Computed values

formula; symmetry; case; functional; remark; result
Ti3Co2Pt; P4/mmm; -; r2SCAN; -; mean interband ε2 from 800 to 2500 nm 28
SnGe2Si5; P3m1; P substituting for Si (site 4 of 10), 1 in 30; GFN1-xTB (tight binding); -; density of states within about 0.4 eV of the Fermi level 0.198 states/eV per atom
Li2PbCeSe4 (lithium lead cerium selenide); P2/m; -; r2SCAN + SOC; -; r2SCAN gap with the coupling 0.15 eV
GeO2; Pna21; -; r2SCAN; signs depend on the cell's orientation; "electrons' part of the Pockels coefficient (r33) -1.16 pm/V; electrons' part of the Pockels coefficient (r23) 0.60 pm/V; electrons' part of the Pockels coefficient (r13) 0.48 pm/V; electrons' part of the Pockels coefficient (r51) 0.48 pm/V; electrons' part of the Pockels coefficient (r42) 0.60 pm/V"
LiTlGa2Cl8 (lithium thallium gallium chloride); R-3; -; r2SCAN+rVV10; -; "electron density of states mass 1.9 m_e; effective density of conduction states at 300 K 6.8e+19 per cm³; distance to the next conduction band 0.22 eV; hole mass 7.4 m_e; hole density of states mass 15 m_e; effective density of valence states at 300 K 1.5e+21 per cm³"
TlLaS2; R-3m; -; HSE06, with r2SCAN's spin-orbit correction; -; calculated band gap in the photodiode 2.53 eV
Ti-Ta-Ru compound Ti5TaRu6; Immm; -; r2SCAN; -; "colour CIELAB (L*) 81; colour CIELAB (a*) 1; colour CIELAB (b*) -4; colour CIELAB (C*) 4"
Ag-Ga-Al compound AgGa2Al; R3m; -; r2SCAN; elastically unstable; "elastic constant (C11) 81.2 GPa; elastic constant (C12) 67.1 GPa; elastic constant (C13) 78.5 GPa; elastic constant (C33) 105 GPa; elastic constant (C44) 12.3 GPa; elastic constant (C14) -12.9 GPa"
NiCoMnF6 (nickel cobalt manganese fluoride); P42nm; -; r2SCAN+U and HSE06; -; static dielectric constant 5.9
Fe-Co-Pt compound Fe3CoPt12; P4/mmm; -; r2SCAN; -; largest spin moment within a sphere 3.61 μB
Ca2As2O7; P-1; -; MACE-MPA-0 (machine-learned potential); -; formation energy -2.23 eV per atom
γ-ZrH; P42/mmc; -; r2SCAN; -; "percent change of axes for 1 percent of volume (a) 0.39; percent change of axes for 1 percent of volume (c) 0.22"
phosphorene/SnSe2 van der Waals heterostructure; -; -; r2SCAN+rVV10 with HSE06 band edges; "unreliable, as it has next to no gap; this method failed a lab check: barrier for holes"; hole barrier from the lower sheet into the upper -0.971 eV
CaIn(BO3)2; R-3; -; r2SCAN; -; "resistivity times mean free path along worst axis 578 ×10⁻¹⁶ Ω m²; spin polarisation of current -100 %"
Zr-Zn-In compound ZrZnIn; P63/mmc; -; r2SCAN; -; "electrons per atom (filled shells, Zr 4d) 3.3; band centre from the Fermi level (filled shells, Zr 4d) -1.88 eV; electrons per atom (filled shells, Zn 3d) 9.9; band centre from the Fermi level (filled shells, Zn 3d) -7.67 eV; electrons per atom (filled shells, In 5s) 1.2; band centre from the Fermi level (filled shells, In 5s) -6.54 eV"
Hf-In compound Hf5In; P-62m; -; r2SCAN; -; states at Fermi level with spin-orbit coupling 0.60 per eV per atom